Simulation summary

When BiCuSeCl2 (Cmcm) is calculated with rev-vdW-DF2, the cell volume V (Z = 4) is 459.9 Å³.